Calculations on VCeOSe2 (C2/m) with r2SCAN meta-GGA yield an electric field gradient Vzz at O of 1.62 ×10²¹ V/m², an asymmetry parameter η of the O EFG tensor of 0.47, a magnitude of the O quadrupole coupling constant of 1.00 MHz and a frequency of the uppermost O NQR line of 0.289 MHz. Calculations on EuScB2O6 (R-3) with r2SCAN meta-GGA yield an electric field gradient Vzz at Sc of -1.66 ×10²¹ V/m², an asymmetry parameter η of the Sc EFG tensor of 0.04, a magnitude of the Sc quadrupole coupling constant of 8.83 MHz, a frequency of the uppermost Sc NQR line of 1.89 MHz, an electric field gradient Vzz at B of 2.73 ×10²¹ V/m² and an asymmetry parameter η of the B EFG tensor of 0.01.